We ran DFT (r2SCAN) on Sr2Ir12Si7 [P-6] and found that its unit cell volume is 319.8 Å³ and its number of formula units Z is 1.
We ran r²SCAN+U on trigonal U₂CeO₆ [No. 164] and found that its volume of the unit cell is 122.6 Å³, its number of atoms in the cell is 9 and its volume per atom is 13.62 Å³.
When tetragonal UNa₃F₈ [No. 139] is calculated with r²SCAN+U, the conventional cell volume (24 atoms) is 315.4 Å³.
We ran MACE-MPA-0 (machine-learned potential) on tetragonal TiAl₂SrO₆ [No. 123] and found that its unit-cell volume (Z = 1) is 101.3 Å³.
When TiW2MoS8 [P3m1] is calculated with optB88-vdW, the unit cell volume (Z = 1) is 221.8 Å³.
We ran optB88-vdW on monoclinic Sn₄S₅Se₃ [No. 6] and found that its conventional cell volume is 300.9 Å³, its number of formula units Z is 1 and its volume per atom is 25.08 Å³.
When rhombohedral PtPdSr₆ [No. 148] is calculated with DFT (r2SCAN), the volume of the unit cell (hexagonal axes, Z = 3) is 1035 Å³ and the volume per atom is 43.14 Å³.
When tetragonal Zr₂PbCaO₆ [No. 123] is calculated with MACE-MPA-0 (machine-learned potential), the unit cell volume (10 atoms) is 146.4 Å³.
When alpha-AlLiSi₂O₆ is calculated with r²SCAN+D3, the cell volume V is 385.6 Å³, the number of atoms in the cell is 40 and the volume per atom is 9.640 Å³.
When K2Zn4Mn2Si4O15 [Imm2] is calculated with hybrid DFT (HSE06), the unit cell volume is 746.3 Å³ and the number of atoms in the cell is 54.
When FeSi-type RuSi [No. 198] is calculated with DFT (LDA), the conventional cell volume (8 atoms) is 101.6 Å³.
We ran PET-OMAD-S (machine-learned potential) on C49 HfSi2 [Cmcm] and found that its unit-cell volume (Z = 4) is 190.9 Å³ and its volume per atom is 15.91 Å³.